Simulation summary

AgB4O6F [C2]; r²SCAN shifted to the HSE06 gap; refractive index n (λ → ∞) 1.56; high-frequency dielectric constant 2.44; real part of the complex refractive index at 589 nm 1.57; birefringence Δn at long wavelengths 0.099; double refraction for 589 nm light 0.103; νd 75
PrSi2P6 [#36]; r²SCAN shifted to the HSE06 gap; refractive index n (λ → ∞) 3.30; high-frequency dielectric constant 10.9; real part of the complex refractive index at 589 nm 3.92; birefringence Δn at long wavelengths 0.155; double refraction for 589 nm light 0.283; direct optical absorption onset E_onset at 1 μm⁻¹ 1.78 eV
AgV3O8 [#12]; r²SCAN shifted to the HSE06 gap; refractive index n (λ → ∞) 2.56; high-frequency dielectric constant 6.53; birefringence Δn at long wavelengths 0.404; double refraction for 589 nm light 1.101; direct optical absorption onset E_onset at 1 μm⁻¹ 1.46 eV
C7H9NO2S [#1]; r²SCAN+rVV10 shifted to the HSE06 gap; refractive index n (λ → ∞) 1.73; high-frequency dielectric constant 3.00; real part of the complex refractive index at 589 nm 1.77; birefringence Δn at long wavelengths 0.182; double refraction for 589 nm light 0.211; νd 27
YWN3 [#40]; r²SCAN shifted to the HSE06 gap; refractive index n (λ → ∞) 2.57; high-frequency dielectric constant 6.63; real part of the complex refractive index at 589 nm 2.74; birefringence Δn at long wavelengths 0.082; double refraction for 589 nm light 0.096; direct optical absorption onset E_onset at 1 μm⁻¹ 2.81 eV
Cs3Ag(SeO4)2 [#164]; r²SCAN shifted to the HSE06 gap; refractive index n (λ → ∞) 1.71; high-frequency dielectric constant 2.91; real part of the complex refractive index at 589 nm 1.73; birefringence Δn at long wavelengths 0.006; double refraction for 589 nm light 0.006; νd 46
SbAsTeSe2 [#160]; r²SCAN shifted to the HSE06 gap+SOC; refractive index n (λ → ∞) 5.61; high-frequency dielectric constant 31.5; real part of the complex refractive index at 589 nm 5.57; birefringence Δn at long wavelengths 0.725; double refraction for 589 nm light 1.390; direct optical absorption onset E_onset at 1 μm⁻¹ 0.60 eV
Sr3Mn2VO9 [P2/c]; r²SCAN+U shifted to the HSE06 gap; refractive index n (λ → ∞) 2.76; high-frequency dielectric constant 7.63; real part of the complex refractive index at 589 nm 3.22; birefringence Δn at long wavelengths 0.170; double refraction for 589 nm light 0.502; direct optical absorption onset E_onset at 1 μm⁻¹ 1.33 eV
LiGaPaCl6 [#163]; r²SCAN+rVV10 shifted to the HSE06 gap; refractive index n (λ → ∞) 1.78; high-frequency dielectric constant 3.18; real part of the complex refractive index at 589 nm 1.82; birefringence Δn at long wavelengths 0.006; double refraction for 589 nm light 0.005; νd 35
Cs2OsCl5F [#107]; r²SCAN+rVV10 shifted to the HSE06 gap; refractive index n (λ → ∞) 1.80; high-frequency dielectric constant 3.24; real part of the complex refractive index at 589 nm 1.85; birefringence Δn at long wavelengths 0.027; double refraction for 589 nm light 0.021; direct optical absorption onset E_onset at 1 μm⁻¹ 3.00 eV
Bi(N3)3 [#2]; r²SCAN+rVV10 shifted to the HSE06 gap; refractive index n (λ → ∞) 2.29; high-frequency dielectric constant 5.24; real part of the complex refractive index at 589 nm 2.43; birefringence Δn at long wavelengths 0.393; double refraction for 589 nm light 0.450; νd 12
Cs2PbCdO4 [#82]; r²SCAN shifted to the HSE06 gap; refractive index n (λ → ∞) 1.98; high-frequency dielectric constant 3.91; real part of the complex refractive index at 589 nm 2.13; birefringence Δn at long wavelengths 0.064; double refraction for 589 nm light 0.009; direct optical absorption onset E_onset at 1 μm⁻¹ 2.37 eV
RbKRhCl6 [P312]; r²SCAN+rVV10 shifted to the HSE06 gap; refractive index n (λ → ∞) 1.90; high-frequency dielectric constant 3.61; real part of the complex refractive index at 589 nm 2.80; birefringence Δn at long wavelengths 0.089; double refraction for 589 nm light 1.999; direct optical absorption onset E_onset at 1 μm⁻¹ 1.59 eV
Bi6Zn3Fe4O24 [#2]; r²SCAN+U shifted to the HSE06 gap; refractive index n (λ → ∞) 2.51; high-frequency dielectric constant 6.29; real part of the complex refractive index at 589 nm 2.96; birefringence Δn at long wavelengths 0.148; double refraction for 589 nm light 0.222; direct optical absorption onset E_onset at 1 μm⁻¹ 1.29 eV
Sr5SeS4 [C2/m]; r²SCAN+rVV10 shifted to the HSE06 gap; refractive index n (λ → ∞) 2.10; high-frequency dielectric constant 4.40; real part of the complex refractive index at 589 nm 2.18; birefringence Δn at long wavelengths 0.001; double refraction for 589 nm light 0.001; νd 18
inverse spinel MgGa2O4 [#91]; r²SCAN shifted to the HSE06 gap; refractive index n (λ → ∞) 1.82; high-frequency dielectric constant 3.31; real part of the complex refractive index at 589 nm 1.84; birefringence Δn at long wavelengths 0.001; double refraction for 589 nm light 0.001; νd 47; vs lab value: MgGa2O4 (spinel, Fd-3m): refractive index 2 (single crystal, at 300 nm, ellipsometry)